crystal & space group & functional & remark & result \\
\hline
barium nickelate & Pm-3m, cubic & AM05+U & doubtful & cell volume (Z = 1) 60.21 Å³ \\
GeSe & Cmcm, no. 63 & rVV10 & - & cell volume V 218.7 Å³; number of formula units Z 4 \\